Calculated properties

| compound | symmetry | case | functional | remark | surface energy per unit area [J m⁻²] | experimental value |
|---|---|---|---|---|---|---|
| O3SrZr | Imma | (101) facet | r2SCAN | - | 1.2 | - |
| La2Ni4Sb3Sn | P-4m2 | (201) facet, spin-restricted | r2SCAN | - | 1.0 | - |
| FeGaMn | Pnma | (210) facet | r2SCAN | - | 1.7 | - |
| AlBiTe3 | P2_1/m | (110) facet, slab thickness = 11.1 Å | PET-OMat-S (machine-learned potential) | - | 0.2 | - |
| AgAs2LaZn | P3m1 | (10-12) facet | r2SCAN | - | 0.6 | - |
| CrRhTi2 | Fm-3m | (331) facet | r2SCAN | - | 2.2 | - |
| La6Rh5 | P-31c | (0001) facet | r2SCAN | - | 0.9 | - |
| Cd2MgO3 | Cc | (010) facet, slab thickness = 15.6 Å | PET-OMAD-S (machine-learned potential) | - | 1.1 | - |
| Ag4CuZn5 | P4/mmm | (101) surface, 11.5 Å film | r2SCAN+SOC | doubtful: it includes the strain energy of another functional's geometry | 1.2 | - |
| ScTi | P-6m2 | (10-11) facet | r2SCAN | - | 1.4 | - |
| Cu8Rh | I4/mmm | (411) facet | PBEsol | - | 1.9 | - |
| Ag3SbS4 | Pmn21 | (110) surface | r2SCAN | perhaps lowered by a distortion | 0.2 | - |
| N3ScTi2 | I4/mmm | (001) facet | r2SCAN | - | 1.4 | - |
| Co3Fe4Ge | R-3m | (11-20) facet | r2SCAN | perhaps lowered by a distortion | 1.9 | - |
| Mg5SeS4 | I4/mmm | (112) surface | r2SCAN | - | 0.5 | - |
| Fe4AlSi3 | P4/mmm | (113) surface, no spin | r2SCAN | - | 2.7 | - |
| Ag2PdY3 | P4/mmm | (110) facet, slab thickness = 10.0 Å | HSEsol | doubtful: it includes the strain energy of another functional's geometry | 1.1 | - |
| ordered Ge2.5Si1.5C | Imm2 | (010) facet, slab thickness = 5.4 Å | HISS | doubtful: it includes the strain energy of another functional's geometry | 1.2 | - |
| AuBaGeIn2 | I4mm | (100) facet, slab thickness = 9.3 Å | r2SCAN | - | 0.7 | - |
| Au2Mg3Zn4 | C2/m | (010) facet, slab thickness = 8.5 Å | r2SCAN | - | 1.0 | - |
| B2OsW2 | Pnnm | (031) facet | r2SCAN | - | 2.7 | - |
| PtSiTi | Pnma | (101) facet | r2SCAN+rVV10 | - | 2.6 | - |
| fluorite O2Zr | - | (331) facet | r2SCAN | - | 1.2 | O2Zr (monoclinic, P21/c): mean surface energy = 1.9 J/m² (surface enthalpy, derived from experimental data) |
| BaH9Re | P6_3/mmc | (10-12) facet, top layer H, then 2 H and 2 H | r2SCAN | - | 0.4 | - |
| K2IrCl2Br4 | C2/m | (001) surface, 11.7 Å film | r2SCAN | - | 0.1 | - |
| C20H12FeN8Pd | P-1 | (-111) facet, top layer H, then H (out of CH), a half-occupied layer of N, a half-occupied layer of C, C, a half-occupied layer of N, C (out of CH), CH2 and C | r2SCAN+rVV10 | - | 0.3 | - |
| Bi3ScSe6 | P2_1/m | (100) facet, top layer Bi, then Se | r2SCAN+rVV10 | - | 0.5 | - |
| Al2Mo3O12 | Pbcn | (100) surface, ending in O over O and MoO | r2SCAN | - | 0.4 | - |
| GeNb5 | Cmmm | (131) facet | r2SCAN | - | 2.1 | - |
| F6GeK2Mn | R-3 | (10-10) facet, slab thickness = 5.2 Å | PBEsol+U | doubtful: it includes the strain energy of another functional's geometry | 0.4 | - |
| Ti3P | Pnma | (011) surface | PBEsol | - | 2.3 | - |
| Hf2N2O | P21/m | (010) surface, 3.4 Å film | LDA | doubtful: it includes the strain energy of another functional's geometry | 1.6 | - |